Calculated properties

GGA-PBEsol run on Co3NiCu2 in Cm (remark: another spin order may be lower) finished: total magnetic moment = 5.53 μB/formula unit